First-principles data

Crystal; Space group; Method; Result
K₂PuCl₄F₂; No. 12; r2SCAN+rVV10 shifted to the HSE06 gap; "onset of direct absorption at 1 per μm 3.10 eV; computed onset above band gap 0.21 eV; onset of direct absorption at 10 per μm 5.64 eV; direct absorption at 589 nm 0.00 per μm; efficiency of an ideal solar cell 0.5 μm thick by direct absorption 1.9 %"
MnUI6; P-31m; r2SCAN+U+rVV10; "energy above hull 3 meV/atom; density 5.35 g/cm³; formation energy with spin-orbit coupling -0.962 eV/atom"